LaAgO (space group No. 129) by HISS → lowest optical phonon at the zone centre (negative if imaginary) 43.41 cm⁻¹
Zn4TeSe3 (space group P-43m), holes by r²SCAN + spin-orbit coupling → highest power factor over relaxation time (300 K) 6.3 ×10¹⁰ W/(m K² s), highest power factor over relaxation time (600 K) 21 ×10¹⁰ W/(m K² s), highest power factor over relaxation time (900 K) 44 ×10¹⁰ W/(m K² s)